Simulation summary

r²SCAN run on Ga3Zr5 (P6_3/mcm) finished: maximum local moment m_max = 0.24 Bohr magnetons, saturation magnetisation μ_0M_s = 0.09 T, abs(P(E_F)) = 13 %, FM stabilisation energy against the most favourable competing order = 5 meV per magnetic atom
HSE06 run on RhScTe (F-43m), (111) face, terminated by Sc over Rh, from the bulk band edges finished: valence band maximum below the vacuum level = 3.5 eV